Computed values

Calculations on Ca2SnO2S2 [C2/m] with r²SCAN yield a vibrational Helmholtz free energy at 50 K of 48 meV atom⁻¹, a vibrational Helmholtz free energy at 100 K of 45 meV atom⁻¹, a vibrational Helmholtz free energy at 200 K of 32 meV atom⁻¹, a vibrational Helmholtz free energy at 298 K of 10 meV atom⁻¹, a vibrational Helmholtz free energy at 600 K of -98 meV atom⁻¹ and a vibrational Helmholtz free energy at 1000 K of -299 meV atom⁻¹. With r²SCAN, we obtain for tetragonal Mn2PdAl3 [P4/mmm] (FM ordering) an electronic DOS in a window of about ±0.4 eV centered on the Fermi energy of 0.430 states/eV per atom, a spin polarization near E_F of -23.34 % and a largest atomic spin magnetic moment of 2.519 Bohr magnetons. With GGA-PBEsol, we obtain for Mg2Sr [I41/amd] a lattice parameter along the a axis of 6.355 Å, a unit-cell parameter c of 9.055 Å, a crystal density of 2.474 g/cm³, an average nearest-neighbor distance of 3.361 Å and an average distance from Sr to its 16 nearest neighbors of 3.777 Å. Calculations on MgCoSi2O6 [Pbca] with r2SCAN+U yield an atomic volume of 10 Å³ per atom. With r²SCAN, we obtain for CuCrS2 [R3m] (at 300 K) a median mean free path of heat carriers of 27 nm, a median heat-carrier speed of 2.9 km/s and a median relaxation time of heat-carrying phonons of 7.2 ps. Calculations on rhombohedral Ti2Fe3Sb2 [R3m] (300 K) with r²SCAN yield a phonon thermal conductivity in the a direction inside one 100 nm grain of 6.9 W/m·K, a phonon thermal conductivity in the b direction inside one 100 nm grain of 6.9 W/m·K and a κ_L along c in a single 100 nm grain of 6.2 W/m·K. Calculations on Rh2PtCu [I-4m2] with r²SCAN yield an EFG tensor eigenvalue V_zz for Cu of 0.89 ×10²¹ V/m², an EFG asymmetry parameter η at the Cu site of 0.00, a magnitude of the Cu quadrupole coupling constant of 4.74 MHz and a highest Cu NQR frequency of 2.37 MHz. Calculations on orthorhombic Rh4CuAl3 [Pmmm] (1.5 GPa) with PET-OMAD-S (machine-learned potential) yield an atomic volume of 13 Å³ per atom.